First-principles data

r2SCAN run on Sc₃P₂Se (space group #194) finished: principal EFG component Vzz at the P site = 0.58 ×10²¹ V/m², (Vxx − Vyy)/Vzz at the P site = 0.00, principal EFG component Vzz at the Se site = 1.51 ×10²¹ V/m², (Vxx − Vyy)/Vzz at the Se site = 0.00
r²SCAN+rVV10 run on cobalt monogermanide (001) [C2/m] on top of Rb₂Se₃ (010) [Cmc2₁] finished: shortest distance across the interface = 2.18 Å
r²SCAN+rVV10 run on amorphous Ta75Hf19La6 oxide (remark: a learned potential made the glass) finished: gravimetric density = 7.706 g/cc, E = 86.562 GPa, average coordination number of the cations = 5.775, avg. bond length = 2.028 Å, formation energy per atom (E_form) = -3.186 eV/atom
r2SCAN run on Mg4IrCu2 (space group R-3m) finished: calculated Eg^SOC = 0.00 eV
r2SCAN run on BaAl₃ (space group #51) finished: absorption cross section per particle volume (C_abs/V) for a small sphere immersed in water, 400 to 700 nm = 11 μm²/μm³, absorption cross section per particle volume (C_abs/V) for a small sphere immersed in water, 700 to 1350 nm = 4.4 μm²/μm³
r2SCAN run on ordered Zr₀.₅Ti₀.₅Al (space group #123) finished: mean ε2 over 800–2500 nm (interband only, no Drude term) = 29
r²SCAN+rVV10 run on SnPO3F (space group P21/c), (10-2) surface, ending in F (out of OF) over O (out of OF) and O finished: γ_surf = 0.37 J/m^2
r²SCAN+rVV10 shifted to the HSE06 gap run on Tl₃Ac₂PuSe₆ (space group #12) finished: calculated absorption onset relative to the band gap = 0.71 eV, direct absorption onset at α = 10 μm⁻¹ = 3.76 eV, direct-transition absorption coefficient α(589 nm) = 0.00 per μm, η_max of an ideal 0.5 μm thick solar cell (direct transitions only) = 6.5 %
r2SCAN run on BaMg₂AuIn (space group #107) finished: real part of the dielectric function at 633 nm = -7.9, absorptive part ε2 of the complex permittivity for 633 nm light = 15
r²SCAN+rVV10 run on boron arsenide (110) [F4̄3m] on top of AlInAs₂ (112) [P4̄m2] [zincblende (110)] finished: work of separation = 1.39 J/m^2, shortest distance across the interface = 2.06 Å, interface dipole (ID) = 0.690 eV
r²SCAN shifted to the HSE06 gap with spin–orbit coupling run on Pb₄GeTe₅ (space group #79) finished: long-wavelength refractive index = 5.76, ε∞ = 33.2, RI at 589 nm = 5.18, long-wavelength Δn = 0.695, optical anisotropy Δn (589 nm) = 0.988, direct absorption onset at α = 1 μm⁻¹ = 0.46 eV
r2SCAN run on AuIrSe4 (space group P2/m) finished: elastic modulus c44 = 44.2 GPa, elastic modulus c55 = 26.1 GPa, elastic modulus c66 = 46.4 GPa, elastic modulus c15 = 2.4 GPa, elastic modulus c25 = -16.9 GPa, elastic modulus c35 = -9.3 GPa
SevenNet-l3i5+D3(BJ) (machine-learned potential) run on CsAgO₂ (space group #47) finished: min. optical phonon freq. at Γ (imag. as negative) = 55.99 cm-1
r²SCAN+rVV10 run on Na2YAcSe4 (space group P2/m) finished: effective hole mass mh along the reciprocal axis a* = 0.85 m_e, c-axis hole effective mass = 1.9 m_e, m*h,b = 2.1 m_e
r2SCAN run on ThCo₂Si₂ (space group #139) finished: absorption cross section per particle volume (C_abs/V) for a small sphere immersed in water, 400 to 700 nm = 14 μm²/μm³, absorption cross section per particle volume (C_abs/V) for a small sphere immersed in water, 700 to 1350 nm = 8.7 μm²/μm³
r2SCAN run on Ru₂TaAl (space group #123) finished: reflection dip wavelength λ_dip = 720 nm, reflectivity at the bottom of the spectral dip = 47 %
r2SCAN run on SrY₂TiN₄ (space group #63) finished: elastic modulus c44 = 37.9 GPa, elastic modulus c55 = 93.3 GPa, elastic modulus c66 = 64.9 GPa
r²SCAN with spin–orbit coupling run on wollastonite (CaSiO3) (space group P-1), holes (remark: The holes are so heavy that they may hop rather than move in bands, which the calculation assumes) finished: Seebeck coefficient S at T = 300 K and doping concentration 1e+18 cm⁻³ = 733 μV/K, Seebeck coefficient S at T = 300 K and doping concentration 1e+19 cm⁻³ = 535 μV/K, Seebeck coefficient S at T = 300 K and doping concentration 1e+20 cm⁻³ = 337 μV/K, Seebeck coefficient S at T = 300 K and doping concentration 1e+21 cm⁻³ = 141 μV/K
r2SCAN run on TlSc4N3 (space group P63/mmc) finished: magnetization M = 0.00 μ_B/atom
r²SCAN+rVV10 shifted to the HSE06 gap run on C₄H₁₂O₃Si (space group #14) finished: direct absorption onset at α = 1 μm⁻¹ = 7.05 eV, calculated absorption onset relative to the band gap = 0.39 eV, direct absorption onset at α = 10 μm⁻¹ = 7.89 eV, direct-transition absorption coefficient α(589 nm) = 0.00 per μm, η_max of an ideal 0.5 μm thick solar cell (direct transitions only) = 0.0 %
r²SCAN+rVV10 run on Y8AuTe4Se3 (space group R-3m) finished: mean atoms-in-molecules (AIM) basin volume for Y = 16.6 Å3, mean atoms-in-molecules (AIM) basin volume for Au = 37.9 Å3, mean atoms-in-molecules (AIM) basin volume for Te = 40.1 Å3, mean atoms-in-molecules (AIM) basin volume for Se = 32.7 Å3
r2SCAN run on BaCuCrS₃ (space group #11) finished: calculated energy band gap = 0.70 eV
r2SCAN run on Cu2ZnSiSe4 (space group I-4) finished: elastic modulus c16 = -0.6 GPa
r²SCAN with HSE06 band edges run on KH₄F₅ (space group #88), fluorine vacancy (VF), 4b lattice site, (x, y, z) = (0, 0.25, 0.62), growth limit where this defect forms most easily finished: formation energy in the +1 charge state with the Fermi level at the valence band maximum = -4.17 eV, formation energy in the -1 charge state with the Fermi level at the valence band maximum = 9.61 eV